Simulation summary

DFT-r2SCAN run on HfPd7 (space group No. 139) finished: unscreened intraband plasma energy = 4.44 eV, smallest principal value of unscreened ħω_p = 3.63 eV, lowest-energy plasmon = 8.59 eV, localised surface plasmon Q factor (−ε_1/ε_2) for 633 nm light = 0.10, α_s (opaque sample) = 38 %, daylight transmittance of a 10 nm film = 16 %
DFT-r2SCAN run on La2PdPt2 (space group No. 71) finished: unscreened intraband plasma energy = 4.26 eV, smallest principal value of unscreened ħω_p = 3.63 eV, lowest-energy plasmon = 10.90 eV, α_s (opaque sample) = 48 %, daylight transmittance of a 10 nm film = 32 %, width of the hyperbolic region = 0.00 eV
DFT-r2SCAN run on Sr4Cu3Al (space group No. 25) finished: unscreened intraband plasma energy = 3.49 eV, smallest principal value of unscreened ħω_p = 2.01 eV, lowest-energy plasmon = 9.68 eV, localised surface plasmon Q factor (−ε_1/ε_2) for 633 nm light = 0.65, α_s (opaque sample) = 36 %, daylight transmittance of a 10 nm film = 46 %
DFT-r2SCAN run on Sr2Pd6Sb3 (space group P-62m) finished: unscreened intraband plasma energy = 2.78 eV, smallest principal value of unscreened ħω_p = 2.62 eV, lowest-energy plasmon = 11.91 eV, α_s (opaque sample) = 45 %, daylight transmittance of a 10 nm film = 26 %, width of the hyperbolic region = 0.00 eV
r2SCAN+rVV10 run on C18H12AuS12 (space group No. 2) finished: unscreened intraband plasma energy = 0.99 eV, smallest principal value of unscreened ħω_p = 0.54 eV, lowest-energy plasmon = 0.72 eV, extent of the optically clear region above the plasmon energy = 0.16 eV, α_s (opaque sample) = 83 %, daylight transmittance of a 10 nm film = 89 %
DFT-r2SCAN run on Y3Cu4As4O2 (space group I4/mmm) finished: unscreened intraband plasma energy = 3.09 eV, smallest principal value of unscreened ħω_p = 0.73 eV, lowest-energy plasmon = 15.25 eV, α_s (opaque sample) = 55 %, daylight transmittance of a 10 nm film = 28 %, width of the hyperbolic region = 0.24 eV
DFT-r2SCAN run on Hf2Co2Ga (space group No. 71) finished: unscreened intraband plasma energy = 3.92 eV, smallest principal value of unscreened ħω_p = 2.82 eV, lowest-energy plasmon = 16.63 eV, localised surface plasmon Q factor (−ε_1/ε_2) for 633 nm light = 0.06, α_s (opaque sample) = 42 %, daylight transmittance of a 10 nm film = 24 %
DFT-r2SCAN run on YAuGa5 (space group No. 123) finished: unscreened intraband plasma energy = 6.00 eV, smallest principal value of unscreened ħω_p = 4.60 eV, lowest-energy plasmon = 13.91 eV, localised surface plasmon Q factor (−ε_1/ε_2) for 633 nm light = 0.15, α_s (opaque sample) = 29 %, daylight transmittance of a 10 nm film = 14 %
r2SCAN+rVV10 run on Ba3Sn2Bi3 (space group C2/m) finished: unscreened intraband plasma energy = 2.77 eV, smallest principal value of unscreened ħω_p = 1.90 eV, lowest-energy plasmon = 9.97 eV, α_s (opaque sample) = 53 %, daylight transmittance of a 10 nm film = 28 %, width of the hyperbolic region = 0.00 eV
DFT-r2SCAN run on SrLaAuZn (space group No. 99) finished: unscreened intraband plasma energy = 3.66 eV, smallest principal value of unscreened ħω_p = 2.42 eV, lowest-energy plasmon = 11.29 eV, localised surface plasmon Q factor (−ε_1/ε_2) for 633 nm light = 0.68, α_s (opaque sample) = 36 %, daylight transmittance of a 10 nm film = 37 %
DFT-r2SCAN run on LaSiAs3 (space group No. 61) finished: unscreened intraband plasma energy = 3.88 eV, smallest principal value of unscreened ħω_p = 0.67 eV, lowest-energy plasmon = 16.05 eV, α_s (opaque sample) = 58 %, daylight transmittance of a 10 nm film = 55 %, width of the hyperbolic region = 0.63 eV
DFT-r2SCAN run on Mn6GaGe (space group No. 187) finished: unscreened intraband plasma energy = 2.98 eV, lowest-energy plasmon = 16.41 eV, α_s (opaque sample) = 45 %, daylight transmittance of a 10 nm film = 26 %, mean imaginary part of the interband dielectric function from 800 to 2500 nm = 38
DFT-r2SCAN run on Ca2Cu4AuAs3 (space group No. 115) finished: unscreened intraband plasma energy = 3.76 eV, smallest principal value of unscreened ħω_p = 2.35 eV, lowest-energy plasmon = 14.21 eV, localised surface plasmon Q factor (−ε_1/ε_2) for 633 nm light = 0.11, α_s (opaque sample) = 49 %, daylight transmittance of a 10 nm film = 37 %
DFT-r2SCAN run on ScNbB4 (space group No. 71) finished: unscreened intraband plasma energy = 4.22 eV, smallest principal value of unscreened ħω_p = 4.16 eV, lowest-energy plasmon = 21.96 eV, localised surface plasmon Q factor (−ε_1/ε_2) for 633 nm light = 0.05, α_s (opaque sample) = 43 %, daylight transmittance of a 10 nm film = 25 %
DFT-r2SCAN run on Ir2Zn3Sn2 (space group No. 194) finished: unscreened intraband plasma energy = 5.42 eV, smallest principal value of unscreened ħω_p = 4.15 eV, lowest-energy plasmon = 16.35 eV, localised surface plasmon Q factor (−ε_1/ε_2) for 633 nm light = 0.08, α_s (opaque sample) = 38 %, daylight transmittance of a 10 nm film = 36 %
DFT-r2SCAN run on FeZn2Ga (space group No. 139) finished: unscreened intraband plasma energy = 3.13 eV, smallest principal value of unscreened ħω_p = 2.86 eV, lowest-energy plasmon = 15.02 eV, α_s (opaque sample) = 41 %, daylight transmittance of a 10 nm film = 12 %, width of the hyperbolic region = 0.00 eV